Simulation summary

Within r2SCAN with the coupling to phonons, La₃N₆Ti₂ [I4/mmm] is found to have a Sommerfeld coefficient γ (r2SCAN, SOC-corrected where applicable) of 6.85 mJ/(mol K²). Within r2SCAN with the coupling to phonons, As₃CNb₄ [P6₃/mmc] (spin-orbit: if heavy) is found to have a Sommerfeld coefficient γ (r2SCAN, SOC-corrected where applicable) of 5.51 mJ/(mol K²). Within r2SCAN with the coupling to phonons, C₂HoNi [Amm2] is found to have a Sommerfeld coefficient γ (r2SCAN, SOC-corrected where applicable) of 3.72 mJ/(mol K²). Within r2SCAN with the coupling to phonons, La2ZnO2 [I4/mmm] is found to have a Sommerfeld coefficient γ (r2SCAN, SOC-corrected where applicable) of 9.76 mJ/(mol K²). Within Eliashberg theory (on r2SCAN's linear response, with PBEsol's spin-orbit correction), Hf₂N₂Ni [I4/mmm] is found to have a Sommerfeld coefficient γ (r2SCAN, SOC-corrected where applicable) of 5.09 mJ/(mol K²), an anisotropic Eliashberg Tc (r2SCAN, with any spin-orbit correction) of 0.3 K, an EPC constant λ of 0.34, a superconducting critical temperature Tc (isotropic Migdal–Eliashberg, r2SCAN, with any spin–orbit coupling correction) of 0.0 K, a λ⟨ω²⟩ (r2SCAN, with any SOC correction) of 393 meV² and a logarithmic average phonon frequency ω_log of 21.2 meV. La4P2Br3 [P-3m1] was studied in r2SCAN with the coupling to phonons, where its Sommerfeld coefficient γ (r2SCAN, SOC-corrected where applicable) equals 14.23 mJ/(mol K²). N₄Sc₃Zr₃ [C2/m] was studied in r2SCAN with the coupling to phonons, where its Sommerfeld coefficient γ (r2SCAN, SOC-corrected where applicable) equals 17.29 mJ/(mol K²).